crystal  space group  system  functional  remark  result
In2IrO6  P4_2/mnm  (100) facet, O-terminated, with 2 O beneath  r²SCAN  -  surface energy 1.2 J/m²
Ca3S8ScY3  R-3m  (0001) facet, terminated by a half-occupied layer of Ca, with S beneath  r²SCAN  -  work function 2.6 eV
Pd3AuSn  C2/c  -  r²SCAN  -  interband ε2 (3 eV) 9.3; interband ε2 (5 eV) 5.9
GdInS2  R-3m  -  PBEsol+U+SOC  -  net magnetic moment 1.7 μB per atom
Ni2Y2Zn  C2/c  -  r²SCAN  -  plasma frequency 2.81 eV; rms Fermi velocity 3.01 ×10⁵ m/s; resistivity times mean free path 20.5 ×10⁻¹⁶ Ω m²; lowest plasma frequency 2.32 eV; highest plasma frequency 3.18 eV; resistivity times mean free path along best axis 17.1 ×10⁻¹⁶ Ω m²
BCoFeO4 warwickite  -  -  r2SCAN+U  -  Curie Weiss temperature -175 K
AsGa3InP3  Amm2  B incorporated on the Ga sublattice (B_Ga) (next to 1 As and 3 P), 1 out of 12  HSE06  -  theoretical widest gap near the Fermi level 1.619 eV; theoretical gap between filled and empty levels 1.619 eV
PdSb2Y2  P6_3mc  -  r2SCAN+rVV10  -  shear modulus 41.7 GPa; Young's modulus 107 GPa; Poisson ratio 0.28; density 6.95 g/cm³; hydrostatic bulk modulus 79.5 GPa; universal anisotropy index 0.33
In4Al3P6Bi  Cm  -  HSE06  -  theoretical smallest direct gap 1.229 eV
Nb5Ta4  I4/mmm  -  PET-OMAD-S (machine-learned potential)  -  shear modulus (Hill average) 21.51 GPa; Young's modulus (Hill average) 61.73 GPa; elastic constant C11 193.5 GPa; elastic constant C12 141.0 GPa; elastic constant C13 141.5 GPa; elastic constant C33 193.8 GPa
Pd3S4Y  Pm-3n  -  r²SCAN  -  highest phonon frequency 371 cm-1; mean phonon frequency 197 cm-1; Debye temperature of the mean phonon frequency 377 K; widest phonon gap 0 cm-1; zero point energy 36.6 meV/atom; isochoric specific heat at 298 K 0.339 J/(g K)
Rb3LiPu2S6  C2/m  -  r2SCAN+rVV10  -  mean electron effective mass 15.00 electron masses
AlNi2  Cmc2_1  -  EAM (force field)  without LO-TO splitting  highest zone-center phonon frequency 387 cm⁻¹
CaInF6  Fm-3m  -1.5% biaxial strain in the (001) plane  r²SCAN  doubtful: the average over energy may be far from the value at the Fermi level itself, and can even change the other way  density of states within about 0.2 eV of the Fermi level 1.766 states/eV per atom
TlFe(SeO4)2  R-3  -  HSE06  -  theoretical band gap 3.3 eV
NASICON-type CuO12P3Ti2  -  -  r²SCAN  -  electrons per atom (filled shells, O 2p) 5.0; band centre from the valence band top (filled shells, O 2p) -5.49 eV